DFT results

Within r2SCAN meta-GGA, Ca2Pt5Ge3 (#72) is found to have a unit cell volume of 750.8 Å³ and a number of atoms in the cell of 40.
Within r2SCAN meta-GGA, PdCu4Ni2 (#2) is found to have a volume of the unit cell (7 atoms) of 81.62 Å³.
Within r2SCAN meta-GGA, LaRuGe (P4/nmm) is found to have a cell volume (6 atoms) of 133.2 Å³.
Nb3Ir (#223) was studied in PET-MAD-S 1.6 (machine-learned potential), where its unit-cell volume (Z = 2) equals 136.7 Å³ and its volume per atom equals 17.08 Å³.
SrCu6Al6 (#71) was studied in r2SCAN meta-GGA, where its unit-cell volume (26 atoms) equals 385.3 Å³ and its volume per atom equals 14.82 Å³.
Within HSE06 hybrid DFT, BaMn3S4 (#13) is found to have a unit cell volume of 418.2 Å³ and a number of formula units Z of 2.
Within r2SCAN meta-GGA, HfGe2 (Cmcm) is found to have a volume of the unit cell of 213.2 Å³ and a number of atoms in the cell of 12.
Within DFT (PBEsol), MgWF6 (#225) is found to have a unit cell volume of 488.5 Å³ and a number of atoms in the cell of 32.
Cu2MoO4 (#13) was studied in r2SCAN+U, where its unit cell volume equals 173.9 Å³ and its number of atoms in the cell equals 14.
Within r2SCAN-L, AlBNP (Pmm2) is found to have a cell volume of 44.65 Å³, a number of formula units Z of 1 and a volume per atom of 11.16 Å³.
Within rev-vdW-DF2, HfZr2TiS8 (#3) is found to have a unit cell volume of 256.6 Å³, a number of formula units Z of 1 and a volume per atom of 21.39 Å³.
Cd3STe2 (#8) was studied in r2SCAN meta-GGA, where its unit-cell volume (Z = 4) equals 761.4 Å³.
Within B1WC, SnC2N4 (Pn-3m) is found to have a unit-cell volume of 383.3 Å³ and a number of atoms in the cell of 14.
Within r2SCAN meta-GGA, WMo3N2 (#12) is found to have a cell volume V (24 atoms) of 291.5 Å³.
Ge2Sn (#44) was studied in GFN1-xTB (tight binding), where its volume of the unit cell (Z = 4) equals 320.5 Å³ and its volume per atom equals 26.71 Å³.
AlB4N3As2 (#8) was studied in r2SCAN+D3(BJ), where its unit cell volume (Z = 2) equals 266.5 Å³.
Within SevenNet-0 (machine-learned potential), yttrium diboride (#139) is found to have a volume of the unit cell of 92.38 Å³ and a number of formula units Z of 2.
K2Ca3Cu2O4(CO3)2 (#64) was studied in r2SCAN meta-GGA, where its volume of the unit cell equals 928.7 Å³ and its number of formula units Z equals 4.
fluorite zirconia was studied in DFT (PBE), where its conventional cell volume (12 atoms) equals 134.1 Å³.
Within PET-OMAD-S (machine-learned potential), hafnium monosilicide (#194) is found to have a unit cell volume of 77.39 Å³ and a number of formula units Z of 2.
K2ZnSn2Se6 (#130) was studied in LAK, where its unit cell volume equals 1385 Å³ and its number of atoms in the cell equals 44.
Within r2SCAN+D3(BJ)-ATM, NbMo3 (#225) is found to have a conventional cell volume (16 atoms) of 256.2 Å³.
AuGaTe2 (#156) was studied in PET-MAD-S 1.6 (machine-learned potential), where its cell volume V (4 atoms) equals 123.5 Å³.
HfZrTaN3 (C2/c) was studied in DFT-LDA, where its unit cell volume equals 263.6 Å³ and its number of atoms in the cell equals 24.
Si2GeO6 (#5) was studied in DFT-LDA, where its unit-cell volume (18 atoms) equals 211.7 Å³.
Na2MgSc2Te5 (#156) was studied in r2SCAN+rVV10, where its cell volume V (10 atoms) equals 282.6 Å³.
Cs (Fm-3m) was studied in HSEsol, where its unit cell volume equals 459.3 Å³ and its number of atoms in the cell equals 4.
Within HSE12, MnP-type vanadium monosulfide is found to have a cell volume (Z = 4) of 106.6 Å³.
Ta3Nb2Ge (#65) was studied in PET-OMat-S (machine-learned potential), where its unit cell volume (12 atoms) equals 212.8 Å³.
Within HISS, Au8Sn2SiGeSb4 (#12) is found to have a unit cell volume of 693.7 Å³, a number of formula units Z of 2 and a volume per atom of 21.68 Å³.
Y3AlC (Pm-3m) was studied in DFT (PBEsol), where its unit cell volume (5 atoms) equals 113.2 Å³.
Within LAK, HgZnSSe (#160) is found to have a cell volume V (hexagonal axes) of 305.5 Å³, a number of formula units Z of 3 and a volume per atom of 25.46 Å³.